With r²SCAN+U, we obtain for Fe2MoO6 [Cm] a maximum atomic magnetic moment μ_max of 3.85 Bohr magnetons, a spontaneous magnetization of 0.00 T and an energy by which FM order is favored over the best competing order of -196 meV per magnetic atom.